| formula | symmetry | theory | result |
|---|---|---|---|
| hexagonal Pd₂Ge | - | HSE06 with spin–orbit coupling | thermopower of the undoped material at 300 K assuming DOS-proportional scattering -3 μV K⁻¹; thermopower of the undoped material at 600 K assuming DOS-proportional scattering -5 μV K⁻¹; thermopower of the undoped material at 900 K assuming DOS-proportional scattering -8 μV K⁻¹ |
| YAgZn₁₁ | C2/m | DFT (r2SCAN) | λ_dip (reflectance) 580 nm; reflectivity at the bottom of the spectral dip 62 % |